DFT results

[r2SCAN meta-GGA] Nd2O5PdPt (Pna21, No. 33) (remark: 4f moments left out): total magnetic moment per formula unit = 0.00 μB
[DFT (PBEsol)] N26Sc20Zr7 (R3m, No. 160): total spin moment per formula unit = 0.00 μB
[optB88-vdW] α-nickel(II) sulfide: total spin moment = 0.00 μB per formula unit
[AM05] Mn2PdZn (P4/mmm, No. 123) (remark: not the ground state): total magnetic moment per formula unit = 7.72 μB
[DFT (PBEsol)] TlKMnF4 (I4mm) (remark: another spin order may be lower): total magnetic moment = 5.00 μB per formula unit
[r2SCAN+rVV10] PdCl2 (palladium(II) chloride) (Cm, No. 8): magnetic moment = 0.00 μB per formula unit
[r2SCAN meta-GGA] Ag5Mn4Ga5CrTe15 (Cm) (remark: the magnetic order is undecided): net moment = 4.01 μB/formula unit
[r2SCAN meta-GGA] Rb2Sn(CO3)2 (R-3m): net magnetic moment = 0.00 μB/formula unit
[DFT (PBEsol)] SbFeO3 (Pnma) (remark: not the ground state): net moment per formula unit = 3.03 μB
[r2SCAN+rVV10] Bi3Pd3Y (Cm, No. 8): total magnetic moment = 0.00 μB/formula unit
[rVV10] Pt2S3Se3V (P3m1, No. 156) (remark: another spin order may be lower): total spin moment = 1.13 μB/formula unit
[r2SCAN meta-GGA] Ag2O4Zn3 (P1, No. 1): net moment per formula unit = 0.00 μB